## MgNpO4 (Cmmm)
r²SCAN results
E(VB) − E(VB−1) in the spin channel of the valence-band maximum: 0.52 eV

## PbPuRuO6 (#163)
r²SCAN results
E(VB) − E(VB−1) in the spin channel of the valence-band maximum: 0.04 eV

## Rb2LiMnBr5 (#36)
r2SCAN+U+rVV10 results
E(VB) − E(VB−1) in the spin channel of the valence-band maximum: 0.00 eV

## Cr4V2O9 (#165)
r2SCAN+U results
E(VB) − E(VB−1) in the spin channel of the valence-band maximum: 0.00 eV